First-principles data

With SevenNet-0 (machine-learned potential), we obtain for tetragonal Pd₈MoV (#83) a bulk modulus K of 177 GPa.
With HSE06 + spin-orbit coupling, we obtain for electrons in the conduction band of monoclinic AlInF₄ (#15) a Seebeck coefficient at 300 K and a carrier concentration of 1e+18 cm⁻³ of -618 μV/K, a Seebeck coefficient at 300 K and a carrier concentration of 1e+19 cm⁻³ of -420 μV/K, a Seebeck coefficient at 300 K and a carrier concentration of 1e+20 cm⁻³ of -222 μV/K and a Seebeck coefficient at 300 K and a carrier concentration of 1e+21 cm⁻³ of -47 μV/K.
Calculations on AuS (C2/m) with r²SCAN+D3(BJ) yield an atomic volume of 22 A^3/atom.
With r2SCAN, we obtain for orthorhombic SnCa₅ (#65) a Ca–Sn nearest-neighbor distance of 3.44 Å and a nearest-neighbour spacing d(Ca–Ca) of 3.53 Å.
With r²SCAN+rVV10 with HSE06 band edges, we obtain for P-4m2 InGaSb2(112) [zincblende (110)] on Fm-3m HfO2(110) an Ev(InGaSb₂) - Ev(HfO₂) of 3.90 eV and an Ec(InGaSb₂) - Ec(HfO₂) of -1.42 eV.
With r²SCAN with HSE06 band edges, we obtain for a Si(P) center in chalcopyrite MgSiP₂ (at the defect's most favorable μ limit) an energy of formation for net charge +3 with the electron chemical potential at the VBM of 1.80 eV, an energy of formation for net charge +2 with the electron chemical potential at the VBM of 1.32 eV, an energy of formation for net charge +1 with the electron chemical potential at the VBM of 1.27 eV, an energy of formation for net charge 0 with the electron chemical potential at the VBM of 1.79 eV and an energy of formation for net charge -1 with the electron chemical potential at the VBM of 3.02 eV.
Calculations on holes in the valence band of hexagonal AuCoS₂ (#194) with r²SCAN + spin-orbit coupling (remark: The undoped crystal's own electrons and holes change the coefficient by 10 μV/K or more up to 10¹⁹ per cm³ at 600 K and up to 10²⁰ at 900 K, and the second set's often at heavier doping and lower temperature too. Those values, of which some even have their sign reversed, hang on the gap, and on giving electrons and holes the same relaxation time. r2SCAN usually makes a gap too narrow. HSE06 gives these bands a gap of 1.17 eV) yield a Seebeck coefficient at 600 K and a carrier concentration of 1e+19 cm⁻³ of 333 μV/K and a Seebeck coefficient at 600 K and a carrier concentration of 1e+20 cm⁻³ of 227 μV/K.
With PBEsol, we obtain for rhombohedral Ti₅Hf₂ (#166) a formation enthalpy of 0.1 eV/atom.